PBEsol gives ScZrPt4 [F-43m] a cell volume V (24 atoms) of 408.7 Å³.
SCAN+rVV10 gives Ga4NAs2P [P3m1] a cell volume V (8 atoms) of 152.3 Å³.
PBEsol gives PrBi₂O₄I [P4/mmm] a cell volume V (Z = 1) of 148.1 Å³ and a volume per atom of 18.51 Å³.
r2SCAN+rVV10 predicts that 2H-WSe2 [P63/mmc] has a cell volume V of 124.0 Å³, a number of atoms in the cell of 6 and a volume per atom of 20.67 Å³.
revTPSS predicts that Cs₂Hg₃I₈ [Cm] (remark: it relaxed far from the starting structure) has a cell volume V (Z = 2) of 1342 Å³.
PBEsol+D3(BJ) predicts that AlB₂P₂Sb [P3m1] has a cell volume V of 97.11 Å³ and a number of atoms in the cell of 6.
BEEF-vdW gives CdZr2Al [P4/mmm] a cell volume V of 82.47 Å³ and a number of atoms in the cell of 4.
PBE gives B2 SiCo a cell volume V of 21.60 Å³ and a number of formula units Z of 1.
r²SCAN predicts that CdZn₃Se₂Te₂ [R3m] has a cell volume V (hexagonal axes, 24 atoms) of 650.9 Å³.
HSE06 predicts that YGaN₂ [Pmc2₁] has a cell volume V of 115.0 Å³ and a number of atoms in the cell of 8.
PBEsol gives BaO [P6₃/mmc] a cell volume V (8 atoms) of 162.3 Å³ and a volume per atom of 20.29 Å³.
r2SCAN+rVV10 predicts that Li₅Yb₂SnBi₂ [I4mm] has a cell volume V (Z = 2) of 443.0 Å³.
PET-OMAD-S (machine-learned potential) predicts that PbSn₄Se₅ [I4/mmm] has a cell volume V of 534.4 Å³, a number of atoms in the cell of 20 and a volume per atom of 26.72 Å³.
r2SCAN+rVV10 predicts that ZnTiSb₂O₆ [P1̄] has a cell volume V of 1079 Å³ and a number of formula units Z of 8.
r²SCAN gives TiVCr [Imma] a cell volume V of 168.2 Å³ and a number of formula units Z of 4.
r²SCAN predicts that Ca₄Mg₃H₁₄ [P6̄2m] has a cell volume V (Z = 1) of 228.9 Å³.
PBEsol gives MgZn₃S₂TeSe [Pm] a cell volume V (8 atoms) of 182.8 Å³.
HSE06 predicts that Li2HPS4 [P1] has a cell volume V of 152.9 Å³, a number of formula units Z of 1 and a volume per atom of 19.12 Å³.
revTPSS predicts that Zr₃Ga [Pm3̄m] has a cell volume V of 80.08 Å³ and a number of formula units Z of 1.
r2SCAN+D3(BJ)-ATM gives TiSn [Pnma] a cell volume V (8 atoms) of 159.3 Å³.
HSE06 predicts that Ca₇MgGe₁₆O₄₀ [P1] has a cell volume V of 721.9 Å³ and a number of atoms in the cell of 64.
PBEsol gives Zn5S2Se3 [R3m] a cell volume V (hexagonal axes) of 632.0 Å³ and a number of formula units Z of 3.
r²SCAN predicts that KBaLaScInN₄ [P4/nmm] has a cell volume V of 352.6 Å³ and a number of atoms in the cell of 18.
optB86b-vdW predicts that GaOF [Pnma] has a cell volume V of 139.1 Å³, a number of atoms in the cell of 12 and a volume per atom of 11.59 Å³.
r²SCAN gives zinc-blende PdH a cell volume V (8 atoms) of 74.88 Å³.
SevenNet-l3i5 (machine-learned potential) gives InAuZrCl₆ [P3m1] (remark: doubtful: it relaxed to a cell whose proportions differ from the given one's by over 8%) a cell volume V of 352.8 Å³ and a number of atoms in the cell of 9.
r²SCAN predicts that TlPu(CO₃)₂ [C2/c] has a cell volume V (Z = 4) of 576.8 Å³.
PET-OMat-S (machine-learned potential) gives Ti₃CN₂ [Immm] a cell volume V (Z = 2) of 117.7 Å³ and a volume per atom of 9.807 Å³.
PBEsol predicts that ScGa₂N₃ [Imm2] has a cell volume V of 147.5 Å³ and a number of atoms in the cell of 12.
r²SCAN gives LuCr₂Si₂ [I4/mmm] a cell volume V (10 atoms) of 162.5 Å³.
r²SCAN gives Li₂Sr₂O₃ [I4/mmm] a cell volume V (Z = 2) of 203.1 Å³ and a volume per atom of 14.51 Å³.
LDA gives Pb₂CaCl₆ [I4/mmm] a cell volume V (Z = 2) of 469.7 Å³.